r2SCAN+rVV10 gives Pa1 Rb1 Te4 Tl2 in P2/m, monoclinic an electrons per atom (filled shells, Pa 5f) of 1.7, a band centre from the valence band top (filled shells, Pa 5f) of -1.25 eV, an electrons per atom (filled shells, Te 5s) of 1.7, a band centre from the valence band top (filled shells, Te 5s) of -10.55 eV, an electrons per atom (filled shells, Te 5p) of 4.4 and a band centre from the valence band top (filled shells, Te 5p) of -2.00 eV.
r2SCAN+U predicts that LiMn(CO3)2 in P-1 (at 300 K) has a lattice thermal conductivity of 4.9 W/(m K), an isotopically pure lattice thermal conductivity of 4.9 W/(m K), a lattice thermal conductivity in 100 nm grains of 4.1 W/(m K), a lattice thermal diffusivity of 1.8 mm²/s and an isochoric heat capacity of 2.72 MJ/(m³ K).
r2SCAN shifted to the HSE06 gap predicts that LaAuO2 in Immm has a refractive index at long wavelengths of 2.31, an electronic permittivity of 5.34, a refractive index at 589 nm of 2.47, a birefringence at long wavelengths of 0.245, a birefringence at 589 nm of 0.392 and an onset of direct absorption at 1 per μm of 2.84 eV.
r²SCAN predicts that Mo3 V1 W4 in Immm, orthorhombic has a shear modulus of 136 GPa, a Young's modulus of 352 GPa, a Poisson ratio of 0.30, a density of 14.4 g/cm³, a hydrostatic bulk modulus of 288 GPa and a universal anisotropy index of 0.14.
r²SCAN predicts that HfTa3C4 in Pm-3m has a shear modulus of 229 GPa and a Young's modulus of 553 GPa.
r2SCAN with HSE06 band edges gives interstitial Cu in CaF2 in Fm-3m a zero phonon line (electron capture at charge +2) of 6.45 eV, a relaxation energy (electron capture at charge +2) of 2.21 eV, a mean phonon energy (electron capture at charge +2) of 47 meV, a lower bound on the Huang Rhys factor (electron capture at charge +2) of 46.6, a classical barrier to nonradiative capture (electron capture at charge +2) of 2.03 eV and an emission peak if radiative (electron capture at charge +2) of 4.24 eV.
r2SCAN+rVV10 with HSE06 band edges gives Fm-3m NaCl(100) on C2/c Ba2ZnO3(001), fit 2 a valence offset (film less substrate) of -1.80 eV and a conduction offset (film less substrate) of 0.420 eV.
HSE06 gives a (110) slab of B2 F8 Fe1 in C2/m, monoclinic (terminated by F over F and B, from the bulk band edges) a surface electron affinity of 3.89 eV.
PET-OMat-S (machine-learned potential) gives InGa4As2Sb3 in R3m (-0.75% uniaxial strain along [0001]) a lowest optical phonon at the zone centre (negative if imaginary) of 31.12 cm⁻¹.
r²SCAN gives Pd1 Pt2 Sn1 in P4/mmm, tetragonal a mean Bader charge (Pt) of -0.50 e, a mean Bader charge (Pd) of -0.13 e and a mean Bader charge (Sn) of 1.14 e.
r²SCAN gives Zn2NI in Pnma a hole mass (along a) of 0.64 m_e, a hole mass (along c) of 2.0 m_e and a hole mass (along b) of 3.2 m_e.
r²SCAN predicts that Ga7 La2 Ni1 in P4mm, tetragonal has a field gradient Vzz (Ni) of -0.40 ×10²¹ V/m², a field gradient's asymmetry (Ni) of 0.00, a quadrupole coupling size (Ni) of 1.58 MHz and a highest NQR line (Ni) of 0.791 MHz.
r2SCAN and r2SCAN+rVV10 gives O1 Sn1 in Pmn2₁, orthorhombic an electronic permittivity of 6.33, an ionic permittivity of 5.25, a refractive index of 2.52, a birefringence of 0.356, a reflectance below the gap of 0.186 and an electronic polarisability of 5.81 Å³ per formula unit. When O1 Sn1 (P4/nmm) is measured, the refractive index is 2.78 (at 589 nm).
r²SCAN predicts that Ga4BN4As in R3m (at 1 GPa) has a lattice constant a of 3.012 Å, a lattice constant c of 47.84 Å, a density of 5.576 g/cm³ and a mean distance to the nearest neighbour of 1.869 Å.
r2SCAN+rVV10 gives As3 La8 Se4 Te1 in R-3m, rhombohedral a nearest neighbours (La–Se) of 2.99 Å, a nearest neighbours (La–As) of 3.04 Å and a nearest neighbours (La–Te) of 3.18 Å.
GGA-PBEsol gives In1 Sn1 Ti6 in P-6m2, hexagonal a lowest optical phonon at the zone centre (negative if imaginary) of 90.08 cm⁻¹.
r2SCAN+rVV10 predicts that Sb3 Sr1 Zn3 in P6₃/m, hexagonal has a unscreened plasma energy of free electrons of 2.32 eV, a least unscreened plasma energy over polarisations of 2.06 eV, a lowest plasmon of 12.38 eV, a sunlight absorbed by an opaque piece of 64 %, a daylight through a 10 nm film of 51 % and a width of hyperbolic range of 0.00 eV.
r²SCAN gives ordered Ga₀.₅Al₀.₅O in R-3m, rhombohedral (600 K) (remark: These force constants put the top of the spectrum at 736 cm⁻¹, where frozen waves give 822, so the fit is doubtful) a median free path (heat carriers) of 14 nm, a median speed (heat carriers) of 4.9 km/s and a median lifetime (heat carriers) of 2.5 ps.
HSE06 predicts that the In–As complex (In_Cd–As_Te) in cubic CdTe (remark: shallow levels aren't counted) has an only stable charge of 0 e.
r2SCAN+rVV10 predicts that In2 Se5 Zn2 in R3m, rhombohedral has an energy above hull of 72 meV/atom, a cohesive energy of 3.15 eV/atom and a density of 5.55 g/cm³.
r²SCAN predicts that CaNb3O6 in Immm has a rms displacement at 298 K (O, a) of 0.074 Å, a rms displacement at 298 K (O, b) of 0.072 Å and a rms displacement at 298 K (O, c) of 0.071 Å.
r2SCAN+U predicts that Cl2 Cu2 O4 Sr2 Yb1 in I4/mmm, tetragonal has a quadrupole coupling size (Cu) of 18.9 MHz, a highest NQR line (Cu) of 9.45 MHz, a field gradient Vzz (O) of 7.98 ×10²¹ V/m², a field gradient's asymmetry (O) of 0.19, a quadrupole coupling size (O) of 4.94 MHz and a highest NQR line (O) of 1.47 MHz.
r²SCAN predicts that Cs1 Mo1 Nb1 O6 in P3, trigonal has an electron mass (in the ab plane) of 5.3 m_e.
HSE06 gives Ag1 Cu1 Fe2 O4 in P-6m2, hexagonal a calculated least direct gap of 1.99 eV.
r²SCAN predicts that ScCm(BO₃)₂ in R-3, rhombohedral has an energy above hull of 11 meV/atom, a cohesive energy of 6.95 eV/atom, a density of 5.95 g/cm³, a net moment of 7 μB per formula unit and a formation energy with spin-orbit coupling of -3.213 eV/atom.
r²SCAN predicts that Ba1 Nb4 O12 Sr1 in P4/mmm, tetragonal has a mean Bader charge (Ba) of 1.59 e, a mean Bader charge (Sr) of 1.66 e, a mean Bader charge (Nb) of 2.90 e and a mean Bader charge (O) of -1.24 e.
r²SCAN predicts that Si1 Y1 in P2₁/m, monoclinic has a density of states within about 0.4 eV of the Fermi level of 0.489 states/eV per atom, a shear modulus (Hill average) of 70.56 GPa, a Young's modulus (Hill average) of 169.2 GPa, a Poisson's ratio (Hill average) of 0.199, a longitudinal speed of sound in a polycrystal of 6.477 km/s and a transverse speed of sound in a polycrystal of 3.972 km/s.
r2SCAN+U gives C2 Fe2 O7 in P321, trigonal a mean Bader charge (Fe) of 1.91 e, a mean Bader charge (C) of 2.40 e and a mean Bader charge (O) of -1.23 e.
r2SCAN+rVV10 predicts that Ag1 Ga1 I4 O12 in P-1, triclinic has an elastic constant (C11) of 65.4 GPa, an elastic constant (C12) of 22.8 GPa, an elastic constant (C13) of 37.7 GPa, an elastic constant (C22) of 77.3 GPa, an elastic constant (C23) of 28.1 GPa and an elastic constant (C33) of 107 GPa.
r2SCAN+rVV10 predicts that Fr1 Nb1 Te3 in P6₃mc, hexagonal has an interband ε2 (3 eV) of 8.6 and an interband ε2 (5 eV) of 6.1.
r²SCAN gives In11 La5 Ni6 in Cmmm, orthorhombic a rms displacement at 298 K (La, a) of 0.087 Å, a rms displacement at 298 K (La, b) of 0.093 Å, a rms displacement at 298 K (La, c) of 0.094 Å, a rms displacement at 298 K (Ni, a) of 0.104 Å, a rms displacement at 298 K (Ni, b) of 0.099 Å and a rms displacement at 298 K (Ni, c) of 0.099 Å.
r2SCAN+U predicts that Ba3 Mn1 Mo2 O9 in C2, monoclinic has an energy above hull of 11 meV/atom and a density of 6.43 g/cm³.